Calculated properties

* As2Te5 [C2/m]: HSE06 with spin–orbit coupling largest principal value of the undoped σ/τ tensor at room temperature 7.3 ×10¹⁸ per Ω m s, largest principal value of the undoped σ/τ tensor at 600 K 10 ×10¹⁸ per Ω m s, largest principal value of the undoped σ/τ tensor at 900 K 17 ×10¹⁸ per Ω m s, undoped electrical conductivity over relaxation time along the second principal axis at room temperature 6.2 ×10¹⁸ per Ω m s, undoped electrical conductivity over relaxation time along the second principal axis at 600 K 9.8 ×10¹⁸ per Ω m s, undoped electrical conductivity over relaxation time along the second principal axis at 900 K 13 ×10¹⁸ per Ω m s
* trigonal Se: r2SCAN with spin–orbit coupling (remark: The undoped crystal's own electrons and holes change the coefficient by 10 μV/K or more up to 10¹⁸ per cm³ at 900 K, and the second set's often at heavier doping and lower temperature too. Those values hang on the gap, and on giving electrons and holes the same relaxation time. r2SCAN usually makes a gap too narrow. HSE06 gives these bands a gap of 1.54 eV) undoped electrical conductivity over relaxation time along the a axis at 600 K 0.00035 ×10¹⁸ per Ω m s, undoped electrical conductivity over relaxation time along the a axis at 900 K 0.017 ×10¹⁸ per Ω m s, conductivity-to-relaxation-time ratio (undoped, c direction, 600 K) 0.00082 ×10¹⁸ per Ω m s, conductivity-to-relaxation-time ratio (undoped, c direction, 900 K) 0.042 ×10¹⁸ per Ω m s
* Tl2HgSnTe4 [I-42m]: HSE06 with spin–orbit coupling undoped electrical conductivity over relaxation time along the a axis at room temperature 0.0012 ×10¹⁸ per Ω m s, undoped electrical conductivity over relaxation time along the a axis at 600 K 0.12 ×10¹⁸ per Ω m s, undoped electrical conductivity over relaxation time along the a axis at 900 K 0.73 ×10¹⁸ per Ω m s, conductivity-to-relaxation-time ratio (undoped, c direction, 300 K) 0.0012 ×10¹⁸ per Ω m s, conductivity-to-relaxation-time ratio (undoped, c direction, 600 K) 0.12 ×10¹⁸ per Ω m s, conductivity-to-relaxation-time ratio (undoped, c direction, 900 K) 0.76 ×10¹⁸ per Ω m s
* Ba2SrCa3Te6 [C2/m]: HSE06 with spin–orbit coupling undoped electrical conductivity over relaxation time at 900 K 4.3e-05 ×10¹⁸ per Ω m s